Computed values

1. Cs2PdH3Cl (Amm2): GGA-PBEsol lowest q = 0 optical phonon frequency ν_opt (minus sign if imaginary) 50.11 cm^-1, average ε∞ 3.300, direction-averaged n(0) 1.817
2. palladium selenate (PdSeO4) (C2/c): r²SCAN E_f -0.6 eV atom⁻¹
3. Ce2CdZnAs2O2 (P-4m2): r²SCAN net spin moment 0.2 Bohr magnetons per atom
4. ScVMn4 (R3m): r²SCAN cell volume per atom 15 Å3/atom